First-principles data

triclinic yttrium manganese tungsten oxide (YMnW$_2$O$_8$) (space group #2) was studied in r2SCAN+U, where its bulk modulus equals 139 GPa. Within r2SCAN+rVV10, CsGeSbS4 (space group P21) is found to have a bulk modulus of 18 GPa. hexagonal hafnium gallium tin nitride (Hf$_4$GaSnN$_2$) (space group #187) was studied in r2SCAN, where its bulk modulus equals 166 GPa. Within r2SCAN, tetragonal Ti-Co-Pd compound TiCo$_2$Pd (space group #123) is found to have a bulk modulus of 178 GPa. Within r2SCAN, orthorhombic titanium gallium carbide (Ti$_4$GaC$_2$) (space group #63) is found to have a bulk modulus of 179 GPa. Within r2SCAN, orthorhombic rubidium dimolybdate (space group #40) is found to have a bulk modulus of 28 GPa. BAl3Sb4 (space group P-4m2) was studied in PBEsol, where its bulk modulus equals 61 GPa. Within r2SCAN, monoclinic RbTa(PO$_4$)$_2$ (space group #12) is found to have a bulk modulus of 33 GPa. Within r2SCAN, monoclinic CuScSeS (space group #12) is found to have a bulk modulus of 68 GPa. rhombohedral CdBe$_4$S$_4$Se (space group #160) was studied in PET-MAD-S 1.6 (machine-learned potential), where its bulk modulus equals 79 GPa. V3Ir2Pt3 (space group Immm) was studied in r2SCAN, where its bulk modulus equals 249 GPa. Within r2SCAN, orthorhombic V-Cr-Ru compound V$_4$Cr$_3$Ru (space group #47) is found to have a bulk modulus of 158 GPa. GdAu3Al7 (space group R-3c) was studied in r2SCAN, where its bulk modulus equals 112 GPa. monoclinic lanthanum yttrium sulfide (LaY$_3$S$_6$) (space group #11) was studied in r2SCAN, where its bulk modulus equals 75 GPa. Within r2SCAN, trigonal calcium gold zinc arsenide (Ca$_3$Au$_2$Zn$_2$As$_4$) (space group #164) is found to have a bulk modulus of 67 GPa. Within r2SCAN, Sr3Ni2Ge4 (space group C2/m) is found to have a bulk modulus of 63 GPa.